Computed values

MoReTe4 [Pmmn] by rev-vdW-DF2 → formation energy -0.04 eV per atom
Al3AuSc3Ge2 [P-62m, No. 189] by r2SCAN → formation energy -0.73 eV per atom
ScFeSr2O5 [Cmc21, No. 36] by r2SCAN+U → formation energy -2.96 eV per atom
Mo2TiS2Se4 [P3m1, No. 156] by HSE06+D3(BJ) (remark: doubtful: it includes the strain energy of another functional's geometry) → formation energy -0.94 eV per atom
GaCdCsF6 [Imma, No. 74] by r2SCAN → formation energy -2.85 eV per atom
TaBa2S2Se2 [I4/mmm, No. 139] by r2SCAN → formation energy -1.88 eV per atom
ZnCu2Au [I4/mmm, No. 139] by TM → formation energy -0.11 eV per atom
Ni6O7 [P-1, No. 2] by r2SCAN+U → formation energy -1.10 eV per atom
RuSiO4 [Cmcm, No. 63] by r2SCAN → formation energy -1.91 eV per atom
ordered Mg0.2Zn0.8Te [R3m, No. 160] by HSE06+D3 → formation energy -0.61 eV per atom
Fe7Ni [Fm-3m] by rVV10 (remark: not the ground state; doubtful: it includes the strain energy of another functional's geometry) → formation energy 0.13 eV per atom
CoPd3Si8 [Pm-3m] by MS-B86bl → formation energy -0.25 eV per atom